First-principles data

LaIrZn (P-62m) was studied in WC, where its density of states within about 0.4 eV of the Fermi level equals 0.497 states/eV per atom.
monoclinic Hg3Fr2Po2 (No. 12) was studied in r²SCAN+rVV10, where its states at the Fermi level equals 0.005 per eV per atom.
monoclinic In2Zn4Ba3 (No. 12) was studied in r2SCAN meta-GGA, where its mean Bader charge (Ba) equals 1.18 e, its mean Bader charge (Zn) equals -0.58 e and its mean Bader charge (In) equals -0.61 e.
hexagonal GaB2 (No. 191) was studied in r²SCAN+D4, where its density of states within about 0.4 eV of the Fermi level equals 0.146 states/eV per atom.
Within vdW-DF-cx, hexagonal Au2Nb (No. 191) (at 12 GPa) is found to have a lowest optical phonon at the zone centre (negative if imaginary) of 57.29 cm⁻¹.
Within r2SCAN meta-GGA, amorphous Al0.6Si0.4O1.7 on GaN (remark: a learned potential made the glass) is found to have an insulator density of 2.42 g/cm³ and an insulator's optical permittivity of 2.31.
tetragonal Ir3HfLu2 (No. 123) was studied in r2SCAN meta-GGA, where its mean Bader basin volume (Lu) equals 13.1 Å³, its mean Bader basin volume (Hf) equals 11.9 Å³ and its mean Bader basin volume (Ir) equals 23.8 Å³.
The point defect La_Sr in tetragonal MoZnSr2O6 (No. 87) was studied in r²SCAN with HSE06 band edges (remark: further charges may be stable), where its zero phonon line (hole capture at charge 0) equals 3.03 eV, its relaxation energy (hole capture at charge 0) equals 0.78 eV, its mean phonon energy (hole capture at charge 0) equals 73 meV, its lower bound on the Huang Rhys factor (hole capture at charge 0) equals 10.6, its classical barrier to nonradiative capture (hole capture at charge 0) equals 1.61 eV and its emission peak if radiative (hole capture at charge 0) equals 2.24 eV.
tetragonal Pd9MgY2 (No. 123) was studied in r2SCAN meta-GGA, where its shear modulus equals 47.1 GPa, its Young's modulus equals 127 GPa, its Poisson ratio equals 0.35, its density equals 9.70 g/cm³, its hydrostatic bulk modulus equals 138 GPa and its universal anisotropy index equals 1.3.
Within GGA-PBEsol, orthorhombic ZnIr2La2 (No. 71) (remark: without LO-TO splitting) is found to have a highest zone-center phonon frequency of 213 cm-1.
cubic TaKF6 (No. 225) was studied in PET-MAD-S 1.6 (machine-learned potential), where its lowest optical phonon at the zone centre (negative if imaginary) equals 21.21 cm⁻¹.
N vacancy in LaMg2NbN4 (Pmn21) (site 4b at 0.22 0.66 0.61) was studied in r²SCAN with HSE06 band edges (remark: further charges may be stable), where its transition level above valence band (0/-1) equals 3.25 eV and its transition level below conduction band (0/-1) equals 0.25 eV.
Within HSE06 hybrid DFT, tetragonal OsSrKO4 (No. 107) is found to have a theoretical least direct gap of 2.28 eV.
monoclinic HAs2PO6 (No. 14) was studied in r²SCAN+rVV10, where its nearest neighbours (H–O) equals 0.99 Å, its nearest neighbours (P–O) equals 1.51 Å and its nearest neighbours (As–O) equals 1.76 Å.
Within HSE06 hybrid DFT, trigonal Fe2CuKCl8 (No. 147) is found to have a theoretical band gap of 1.9 eV.
Conduction electrons in cubic InLaF6 (No. 225) was studied in r²SCAN+SOC, where its Seebeck coefficient at 300 K (doping 1e+18 per cm³) equals -463 μV/K, its Seebeck coefficient at 300 K (doping 1e+19 per cm³) equals -268 μV/K, its Seebeck coefficient at 300 K (doping 1e+20 per cm³) equals -102 μV/K and its Seebeck coefficient at 300 K (doping 1e+21 per cm³) equals -18 μV/K.
InPSe2S2 (P1) (at 300 K) was studied in r²SCAN+rVV10, where its median free path (heat carriers) equals 45 nm, its median speed (heat carriers) equals 1.9 km/s and its median lifetime (heat carriers) equals 23 ps.
monoclinic CuCr2O7·2H2O (No. 14) was studied in r²SCAN+U+rVV10, where its mean spins with what they induce (Cu) equals 1 μB.
monoclinic CrCm2O6 (No. 15) was studied in HSE06 hybrid DFT, where its theoretical band gap equals 2.6 eV.
orthorhombic SnGeTe2 (No. 62) was studied in r²SCAN+rVV10, where its electron mass within layers equals 0.57 m_e, its electron density of states mass equals 0.75 m_e, its effective density of conduction states at 300 K equals 1.6e+19 per cm³, its distance to the next conduction band equals 0.33 eV, its hole mass equals 0.59 m_e and its hole mass within layers equals 0.76 m_e.
Zr in place of Ti at the interface of TiSi(101) on Si(001) (1.69×10¹⁴ per cm²) was studied in HSE06 hybrid DFT (remark: an idealized interface; the same calculation in r2SCAN failed its lab check), where its energy relative to the main interface site (in place of Ti, in the first atomic layer of TiSi) equals 0.08 eV, its energy relative to the main interface site (in place of Ti, in the third atomic layer of TiSi) equals 0.00 eV and its energy relative to the main interface site (in place of Ti, in the interior of TiSi) equals 0.04 eV.
Within r²SCAN+rVV10, C4H7Cl3O (P21/c) is found to have an energy above hull of 195 meV/atom, a cohesive energy of 3.94 eV/atom and a density of 1.59 g/cm³.
Within r2SCAN meta-GGA, hexagonal Zn4LaBa (No. 191) is found to have a density of states within about 0.2 eV of the Fermi level of 0.845 states/eV per atom, a Drude plasma energy (mean over directions) of 3.712 eV, a Drude plasma energy (in the basal plane) of 4.366 eV, a Drude plasma energy (along c) of 1.794 eV, a resistivity times mean free path, ρλ (mean over directions) of 14.73 10⁻¹⁶ Ω m² and a resistivity times mean free path, ρλ (in the basal plane) of 11.33 10⁻¹⁶ Ω m².
Within r2SCAN meta-GGA, orthorhombic Ga2MgCa (No. 62) is found to have a field gradient Vzz (Ca) of 1.16 ×10²¹ V/m², a field gradient's asymmetry (Ca) of 0.17, a quadrupole coupling size (Ca) of 1.15 MHz, a highest NQR line (Ca) of 0.245 MHz, a field gradient Vzz (Mg) of 1.21 ×10²¹ V/m² and a field gradient's asymmetry (Mg) of 0.68.
monoclinic C5H3N3O2 (No. 14) was studied in r²SCAN+SOC, where its valence spin splitting equals 0.00 meV, its valence spin splitting coefficient α equals 0.00 eV Å, its conduction spin splitting equals 0.00 meV and its conduction spin splitting coefficient α equals 0.00 eV Å.
Within r²SCAN+rVV10, monoclinic Sn2PbCl6 (No. 14) is found to have an energy above hull of 32 meV/atom, a cohesive energy of 3.26 eV/atom, a density of 4.47 g/cm³ and a formation energy with spin-orbit coupling of -1.227 eV/atom.
Within r²SCAN shifted to the HSE06 gap, orthorhombic Y2LiNaF8 (No. 63) is found to have an onset of direct absorption at 1 per μm of 9.67 eV, a theoretical onset above band gap of 0.07 eV, an onset of direct absorption at 10 per μm of 10.44 eV, a direct absorption at 589 nm of 0.00 per μm and an efficiency of an ideal solar cell 0.5 μm thick by direct absorption of 0.0 %.
Within r2SCAN meta-GGA, tetragonal Ga2CuPt4Cr (No. 123) is found to have a net magnetic moment of 0.0 μB/atom.
monoclinic CH3NH3InI3 (No. 6) was studied in r²SCAN+rVV10, where its states at Fermi level with spin-orbit coupling equals 0.09 per eV per atom.
Within r²SCAN+rVV10, monoclinic CuBrCl (No. 8) is found to have a nearest neighbours (Cu–Cl) of 2.28 Å and a nearest neighbours (Cu–Br) of 2.41 Å.
Cs4CaMg3F12 (R-3m) was studied in r2SCAN meta-GGA, where its rms displacement at 298 K (F, c) equals 0.114 Å and its rms displacement at 298 K (F, perpendicular to c) equals 0.118 Å.
trigonal Pd12TiHf3 (No. 164) was studied in SevenNet-0 (machine-learned potential), where its volume equals 16 Å³/atom.